DFT results

KCrF3 (space group I4/mcm, tetragonal) / DFT (PBEsol) / cell volume V: 280.1 Å³ / number of formula units Z: 4
RuGe (space group Pm-3m, cubic) / vdW-DF3-opt1 / cell volume V: 27.07 Å³ / number of formula units Z: 1
InAl3P3As (space group R3m, rhombohedral) / PET-OMat-S (machine-learned potential) / cell volume V (hexagonal axes): 547.8 Å³ / number of formula units Z: 3
InScO3 (space group P63/mmc, hexagonal) / DFT (PBE) / cell volume V (10 atoms): 132.3 Å³
Ca2ZnAl6 (space group C2/m, monoclinic) / r2SCAN meta-GGA / cell volume V (18 atoms): 359.5 Å³
ZrVAl6 (space group P4/mmm) / r2SCAN meta-GGA / cell volume V: 127.6 Å³ / number of formula units Z: 1
TiNiSi-type NbOsSi / r2SCAN meta-GGA / cell volume V: 178.9 Å³ / number of formula units Z: 4
TaMoS2Te2 (space group P3m1) / rev-vdW-DF2 / cell volume V: 132.4 Å³ / number of atoms in the cell: 6 / volume per atom: 22.07 Å³